Simulation summary

Calculations on the 4H-SiC/a-Ba<sub>0.9</sub>Sc<sub>0.1</sub>O<sub>1.05</sub> interface with dielectric-dependent PBE0 (remark: a learned potential made the glass) yield a computed band gap of the dielectric of 3.754 eV.

With dielectric-dependent PBE0, we obtain for the InAs/a-Al<sub>0.7</sub>Ga<sub>0.3</sub>O<sub>1.09</sub>N<sub>0.27</sub> interface (remark: a learned potential made the glass; this method failed its lab check) a computed band gap of the dielectric of 4.930 eV.

Calculations on the GaN/a-Hf<sub>0.8</sub>Sr<sub>0.2</sub>O<sub>1.1</sub>N<sub>0.47</sub> interface with dielectric-dependent PBE0 (remark: a learned potential made the glass) yield a computed band gap of the dielectric of 4.407 eV.

Calculations on amorphous Mg0.8Si0.2O1.2 on GaN with dielectric-dependent PBE0 (remark: a learned potential made the glass) yield a computed band gap of the dielectric of 6.613 eV.